EuPSe3 (space group P21/c) | r²SCAN+rVV10 | elastic constant (C11) 50.2 GPa | elastic constant (C12) 26.4 GPa | elastic constant (C13) 25.5 GPa | elastic constant (C22) 52.0 GPa | elastic constant (C23) 29.9 GPa | elastic constant (C33) 55.6 GPa